First-principles data

BaSeS3 [No. 62] (absolute temperature 300 K) was studied in r²SCAN+rVV10, where its phonon thermal conductivity equals 1.2 W/(m·K), its isotopically pure κph equals 1.2 W/(m·K), its polycrystalline lattice thermal conductivity (100 nm grain size) equals 0.96 W/(m·K), its lattice heat diffusivity equals 0.83 mm²/s, its CV/V equals 1.46 MJ/(m³ K) and its anharmonic linewidth/frequency (heat-capacity-weighted, %) equals 3.5.

SrGeOS2 [P212121] (at 600 K) was studied in DFT (r2SCAN), where its phonon thermal conductivity equals 0.83 W/(m·K), its isotopically pure κph equals 0.84 W/(m·K), its polycrystalline lattice thermal conductivity (100 nm grain size) equals 0.75 W/(m·K), its lattice heat diffusivity equals 0.49 mm²/s, its CV/V equals 1.70 MJ/(m³ K) and its anharmonic linewidth/frequency (heat-capacity-weighted, %) equals 6.3.

SnInCuSe4 [No. 82] (absolute temperature 600 K) was studied in r²SCAN+rVV10, where its phonon thermal conductivity equals 1.8 W/(m·K), its isotopically pure κph equals 1.8 W/(m·K), its polycrystalline lattice thermal conductivity (100 nm grain size) equals 1.2 W/(m·K), its lattice heat diffusivity equals 1.1 mm²/s, its CV/V equals 1.56 MJ/(m³ K) and its anharmonic linewidth/frequency (heat-capacity-weighted, %) equals 3.8.

InPt [No. 12] (absolute temperature 300 K) was studied in DFT (r2SCAN) (remark: metallic, and in good metals electrons carry most of the heat; the lattice part leaves out scattering by electrons, so may be too high), where its phonon thermal conductivity equals 1.4 W/(m·K), its isotopically pure κph equals 1.4 W/(m·K), its polycrystalline lattice thermal conductivity (100 nm grain size) equals 1.1 W/(m·K), its lattice heat diffusivity equals 0.65 mm²/s, its CV/V equals 2.14 MJ/(m³ K) and its anharmonic linewidth/frequency (heat-capacity-weighted, %) equals 4.8.